DFT results

CsCl-type LiI was studied in LDA, where its orientationally averaged electronic relative permittivity ε_r,∞ equals 4.588, its n_avg (long-wavelength limit, mean over directions) equals 2.142 and its birefringence (n_e − n_o) equals 0.000. Experimentally, LiI (NaCl type, Fm-3m) has a refractive index of 1.955 (at 589 nm, 291 K). Experimentally, LiI (phase not stated) has an electronic permittivity of 3.8 (4 K).

rutile (TiO2) was studied in PBEsol, where its orientationally averaged electronic relative permittivity ε_r,∞ equals 7.957 and its n_avg (long-wavelength limit, mean over directions) equals 2.821. As measured, TiO2 (P42/mnm) has an electronic permittivity of 7.37 (rutile, weighted mean over directions) and a refractive index of 2.71 (rutile, average).

t-HfO2 was studied in PBE, where its orientationally averaged electronic relative permittivity ε_r,∞ equals 5.024. Experiment gives HfO2 (phase not stated) an electronic permittivity of 4 (from refractive index squared).

Within PBEsol, CaCAs2 (R-3m, No. 166) (remark: doubtful) is found to have an orientationally averaged electronic relative permittivity ε_r,∞ of 11.28 and a n_avg (long-wavelength limit, mean over directions) of 3.358.

Within PBEsol, elpasolite BiAgCs2Cl6 is found to have an orientationally averaged electronic relative permittivity ε_r,∞ of 4.460, a n_avg (long-wavelength limit, mean over directions) of 2.112 and a birefringence (n_e − n_o) of 0.000.

Sr4Cl7F (P-43m, No. 215) was studied in PBEsol, where its orientationally averaged electronic relative permittivity ε_r,∞ equals 2.946, its n_avg (long-wavelength limit, mean over directions) equals 1.716 and its birefringence (n_e − n_o) equals 0.000.

B3NP2 (Imm2, No. 44) was studied in PBEsol (remark: doubtful), where its orientationally averaged electronic relative permittivity ε_r,∞ equals 8.666, its κ_l,avg (300 K) equals 119.9 W/(m K), its orientation-averaged phonon thermal conductivity at 300 K for isotopically pure material equals 126.1 W/(m K) and its n_avg (long-wavelength limit, mean over directions) equals 2.944.

Within r2SCAN, cubic AlN (F-43m, No. 216) is found to have an orientationally averaged electronic relative permittivity ε_r,∞ of 4.256, a n_avg (long-wavelength limit, mean over directions) of 2.063 and a birefringence (n_e − n_o) of 0.000. Experiment gives it an electronic permittivity of 4.2 (zinc blende). Experiment gives AlN (phase not stated) a refractive index of 2.2 (visible light).